{"formula": "wurtzite GaN", "xc": "DFT (LDA)", "unit cell volume [Å³]": 44.66, "number of atoms in the cell": 4, "volume per atom [Å³]": 11.17}
{"formula": "Na4Au2PBi", "sg": "Amm2", "xc": "PBEsol+D3(BJ)-ATM+SOC", "conventional cell volume [Å³]": 353.6, "number of atoms in the cell": 16}
{"formula": "Mn3Mg2O8", "sg": "P63mc", "xc": "r²SCAN0", "unit cell volume (Z = 2) [Å³]": 258.4}
{"formula": "HoGaBr6", "sg": "C2/c", "xc": "r²SCAN+rVV10", "unit cell volume (32 atoms) [Å³]": 1140}
{"formula": "Zn2STe", "sg": "P-4m2", "xc": "Stillinger-Weber (force field)", "unit cell volume (4 atoms) [Å³]": 96.93}
{"formula": "Sr2AgZn", "sg": "Fm-3m", "xc": "MACE-MPA-0 (machine-learned potential)", "volume of the conventional unit cell [Å³]": 494.6, "number of formula units Z": 4}
{"formula": "MgGeO3", "sg": "R-3c", "xc": "DFT-HSE06", "unit cell volume (hexagonal axes) [Å³]": 281.4, "number of atoms in the cell": 30, "volume per atom [Å³]": 9.380}
{"formula": "ScCu8Bi22GdO48", "sg": "C2", "xc": "r²SCAN+U", "unit cell volume [Å³]": 2382, "number of atoms in the cell": 160, "volume per atom [Å³]": 14.89}